DFT results

r2SCAN+rVV10 predicts that the (11-22) surface of Hf5ZnSb3 in P63/mcm has a surface energy of 1.70 J m-2.
r2SCAN+U gives CaVO₃ (110) in P1̄, No. 2 (terminated by O over O and Ca) a surface energy of 0.71 J m-2.
r²SCAN gives the (001) surface of Pr3Ge2Si2 in Immm a surface energy of 0.83 J m-2.
r²SCAN predicts that Ti₃P (110) in I4̄, No. 82 has a surface energy of 2.07 J m-2.
PBEsol gives BaMgO₂ (010) in Pnma, No. 62 (thickness t = 8.7 Å) a surface energy of 1.19 J m-2.
r²SCAN gives Ni₉Ge (010) in Cmmm, No. 65 a surface energy of 2.02 J m-2.
r²SCAN gives WNiBe (011) in Imma, No. 74 (non-spin-polarized) a surface energy of 3.08 J m-2.
r²SCAN predicts that Ir₃Si₄ (001) in Pnma, No. 62 (terminated by Ir over Si and IrSi) has a surface energy of 2.03 J m-2.